Calculated properties

1. Pm-3m FeCo(110) on P4/mmm NbIr(100): r2SCAN+rVV10 ideal work of separation 5.10 J m-2, shortest film–substrate distance 2.48 angstrom, work function difference (film minus the substrate) 0.49 eV
2. Mn2FeB2 [P4/mbm], j: 0.2, double counting: fixed, bands: pbesol, kelvin: 600: PBEsol+DMFT at 600 K with J = 0.2 eV and a fixed double counting proportion of states on the magnetic ions at the poorer edge of the DMFT band gap, defined as 0 if the gap is absent or set by a broad band 0.00 %
3. BaSr5Ag [P21/m]: r2SCAN meta-GGA ⟨q_Bader⟩(Ba) 0.18 e, ⟨q_Bader⟩(Sr) 0.51 e, ⟨q_Bader⟩(Ag) -2.18 e
4. monoclinic Al4InP4Sb [Cm, monoclinic]: HSE06 hybrid DFT computed VBM–CBM gap 1.50 eV
5. CaMg3SiN4 [I41/a], Si on Mg's site, site 16f at 0.03 0.09 0.56: r2SCAN with HSE06 band edges (remark: further charges may be stable) number of unpaired electrons per defect of charge +2 0.00, number of unpaired electrons per defect of charge +1 1, number of unpaired electrons per defect of charge 0 0.00
6. body-centered cubic Mo(110) grown on tetragonal InGaSb2(100) [zincblende (110)]: r2SCAN+rVV10 (remark: this method failed a lab check: work of separation) ideal work of separation 2.41 J m-2
7. trigonal Sb4Te7Y [P-3m1, trigonal]: r2SCAN+rVV10 real part of the dielectric function at 633 nm 15, imaginary permittivity ε″ at 633 nm 34
8. triclinic C9H17NO2 [P-1, triclinic]: r2SCAN+rVV10 atomic volume 7.2 Å^3/atom
9. monoclinic GeSi3 [P2/m, monoclinic]: optPBE-vdW computed VBM–CBM gap 0.38 eV
10. monoclinic AgBaF7Zn [P2_1/c, monoclinic]: r2SCAN meta-GGA number of electrons in occupied 4d states per Ag atom 8.9, centroid of the occupied Ag 4d PDOS (E_VBM = 0) -3.60 eV, number of electrons in occupied 5p states per Ba atom 6.0, centroid of the occupied Ba 5p PDOS (E_VBM = 0) -9.30 eV, number of electrons in occupied 3d states per Zn atom 9.9, centroid of the occupied Zn 3d PDOS (E_VBM = 0) -3.02 eV
11. monoclinic calcium metaniobate [P2_1/c, monoclinic], temperature: 300, grain: 20, mass of: Ca, mass: 87.6: Boltzmann equation in r2SCAN, with Ca's mass set to 87.6 orientationally averaged lattice thermal conductivity κ_lat with boundary scattering in 20 nm grains and the mass of one element changed (r²SCAN-BTE, T = 300 K) 2.46 W/(m K)
12. tetragonal AgHfZr4 [P4/mmm, tetragonal]: r2SCAN meta-GGA spectral reflectance R(λ) at 450 nm 54 %, spectral reflectance R(λ) at 550 nm 59 %, spectral reflectance R(λ) at 633 nm 62 %, spectral reflectance R(λ) at 650 nm 62 %
13. tetragonal N2SbU2 [I4/mmm, tetragonal], (101) surface, U-terminated, with N beneath: r2SCAN meta-GGA change in distance of the outermost U atoms from the slab midplane on relaxation -0.18 angstrom
14. orthorhombic As4Fe [C222_1, orthorhombic], S_As defect, 8c site (0.22, 0.48, 0.7), most favorable growth conditions for this defect: r2SCAN with HSE06 band edges defect formation energy with EF halfway between the VBM and CBM 0.89 eV
15. BaLaPt8B2 [P6/mmm]: r2SCAN meta-GGA CIE L* 78, CIELAB a* 0.00, CIELAB b* (+ yellow, − blue) 1, chroma C* 1
16. monoclinic MgO6Sr2Te [C2/m, monoclinic], v_O defect, Wyckoff position 8j (0.02, 0.26, 0.28): r2SCAN with HSE06 band edges (remark: further charges may be stable) transition level ε(2+/+) measured from the VBM 2.03 eV, transition level ε(2+/+) measured down from the CBM 2.55 eV, transition level ε(+/0) measured from the VBM 2.26 eV, transition level ε(+/0) measured down from the CBM 2.32 eV
17. rhombohedral BPt6Y2Zn [R-3m, rhombohedral]: r2SCAN meta-GGA electric field gradient Vzz at B -0.34 ×10²¹ V/m², (Vxx − Vyy)/Vzz at the B site 0.00, absolute value of eQV_zz/h at the boron nucleus 0.334 MHz, highest B NQR frequency 0.167 MHz
18. rhombohedral CdPb2SnTe4 [R-3m, rhombohedral]: BEEF-vdW directionally averaged hole effective mass (harmonic mean) 0.315 m_0
19. HfNb4In [Cmmm]: r2SCAN meta-GGA computed VBM–CBM gap 0.00 eV
20. monoclinic C4H7N3O2S [P2/c, monoclinic]: r2SCAN+rVV10 ⟨q_Bader⟩(C) 0.84 e, ⟨q_Bader⟩(H) 0.45 e, ⟨q_Bader⟩(O) -1.27 e, ⟨q_Bader⟩(N) -1.29 e, ⟨q_Bader⟩(S) -0.07 e
21. rhombohedral SrTe2Tl2 [R-3m, rhombohedral]: r2SCAN+rVV10 centroid of the occupied Te 5p PDOS (E_VBM = 0) -2.12 eV
22. tetragonal AlCrFe2 [P4/mmm, tetragonal]: r2SCAN meta-GGA logarithmic volume derivative of the magnetic moment 1.97, bulk modulus under hydrostatic loading 137 GPa
23. chalcopyrite copper indium disulfide [I-42d, tetragonal], F_S defect, under the most favorable growth conditions for the defect: r2SCAN with HSE06 band edges (remark: further charges may be stable) defect formation energy ΔHD,q (q = +1, EF = EV) 0.27 eV, defect formation energy ΔHD,q (q = -1, EF = EV) 2.47 eV, defect formation energy ΔHD,q (q = -2, EF = EV) 4.48 eV
24. rhombohedral Cu3Mg2Zn [R-3m, rhombohedral], spin-orbit: if heavy: r2SCAN meta-GGA line resistivity at 8 nm linewidth and 300 K (square cross-section, r2SCAN with any spin-orbit coupling correction) 13.5 μΩ·cm
25. tetragonal MoW5 [P4/mmm, tetragonal]: r2SCAN+SOC average DOS within approximately ±0.2 eV of the Fermi level 0.419 states/eV per atom
26. trigonal O6SnTi2 [P-31m, trigonal], v_Ti defect: r2SCAN with HSE06 band edges (remark: further charges may be stable) 0–0 transition energy for hole capture starting from charge state -3 1.83 eV, classical hole capture barrier (q = -3) 0.04 eV
27. monoclinic O13P3V3 [P2_1/m, monoclinic]: r2SCAN+U magnetization M 0.21 μB/atom
28. interfacial selenium impurity on silicon lattice sites, NiSi(212) on Si(001), 1.69×10¹⁴ cm⁻²: HSE06 hybrid DFT (remark: an idealized interface; the same calculation in r2SCAN failed its lab check) Schottky barrier height change for electrons relative to the clean interface -0.33 eV
29. trigonal Mg2N2Sr [P-3m1, trigonal]: r2SCAN meta-GGA magnetization M 0.00 μB/atom
30. huntite-type erbium aluminium borate: r2SCAN meta-GGA root-mean-square displacement of Er along one axis at 298 K 0.071 angstrom, root-mean-square displacement of Al along one axis at 298 K 0.058 angstrom, root-mean-square displacement of B along one axis at 298 K 0.063 angstrom, root-mean-square displacement of O along one axis at 298 K 0.071 angstrom
31. glassy silicon calcium oxynitride (Ca/(Si+Ca) = 0.32, N/(N+O) = 0.23): r2SCAN+rVV10 (remark: a learned potential made the glass) harmonic cV at 100 K 0.263 J/(g K), harmonic cV at 150 K 0.414 J/(g K), harmonic cV at 200 K 0.537 J/(g K), harmonic cV at 250 K 0.637 J/(g K), harmonic cV at 300 K 0.719 J/(g K), harmonic cV at 400 K 0.840 J/(g K)
32. Ni2Ge [P63/mmc], Fe substituting for Ge, 1 in 12: r2SCAN+rVV10 (remark: doubtful: it includes the strain energy of another functional's geometry) substitutional energy 0.97 eV